Computed values

| Crystal | Space group | Method | Density [g/cm³] | Cohesive energy [eV/atom] |
|---|---|---|---|---|
| thallium iron oxide (Tl$_{5}$Fe$_{3}$O$_{7}$) | P1 | r2SCAN | 7.23 | 4.10 |